Formula & Symmetry & Case & Method & Remark & Electronic specific heat coefficient [mJ/(mol K²)] & observed \\
\hline
InRu₂Cr & R3̄m, rhombohedral & - & PBEsol+DMFT & not the ground state & 32.168 & - \\
Ag₂FeLa₅ & Pbam, orthorhombic & (010) surface, 6.1 Å thick film & PBEsol+DMFT & - & 34.560 & - \\
BiCo₂MgO₆ & R3, rhombohedral & -3% (0001) biaxial strain & PBEsol+DMFT & - & 12.76 & - \\
ZnCo₄Zr₂Y & R3̄m, rhombohedral & - & PBEsol+DMFT & - & 34.112 & - \\
NbWOs6 & P-3m1 & - & PBEsol+DMFT & - & 15.896 & - \\
Ir₃Mo & P6₃/mmc, hexagonal & - & PBEsol+DMFT & - & 6.244 & - \\
NiAuO₂ & C2/c, monoclinic & - & PBEsol+DMFT & - & 6.952 & - \\
NiIn4Ag & P4/mmm & +0.5% biaxial strain in the (001) plane & PBEsol+DMFT & - & 5.766 & - \\
Ti2Al3 & C2/m & - & PBEsol+DMFT & - & 14.255 & - \\
Co₂La₃N₆ & I4/mmm, tetragonal & - & PBEsol+DMFT & - & 21.42 & - \\
rocksalt VN & Fm3̄m, cubic & at 8 GPa & PBEsol+DMFT & - & 5.610 & VN (B1, Fm-3m) at ambient pressure: Sommerfeld coefficient = 8.6 mJ/(mol K²) (low-temperature specific heat) \\
PdNbGe & I4mm, tetragonal & - & PBEsol+DMFT & - & 5.211 & - \\